Compound & Symmetry & Functional & Remark & Highest optical phonon frequency at Γ [1/cm] \\
\hline
CoLiTe$_{2}$ & #166 & GGA-PBEsol & without LO-TO splitting & 247 \\